First-principles data

LaMnPN [No. 129] / DFT (r2SCAN) / unit cell volume 119.8 Å³ / number of formula units Z 2